DFT results

formula, symmetry, functional, remark, energy of formation [eV/atom]
NbAg₇S₆, "Pc, no. 7", DFT-r2SCAN, -, -0.35
In₃Sr, "R-3m, no. 166", DFT-HSE06, doubtful: it includes the strain energy of another functional's geometry, -0.30
V₃P₂O₈, "P2₁/c, no. 14", r2SCAN+U, -, -2.39
As₄S₂TeSeCl₄, "Cm, no. 8", DFT (LDA), doubtful: it includes the strain energy of another functional's geometry, -0.43